First-principles data

According to revTPSS, NaGeAs (space group P63mc) has a conventional cell volume of 141.4 Å³ and a number of atoms in the cell of 6.

At the MACE-MPA-0 (machine-learned potential) level, AlBNP (space group P3m1, trigonal) shows a conventional cell volume (4 atoms) of 46.94 Å³ and a volume per atom of 11.74 Å³.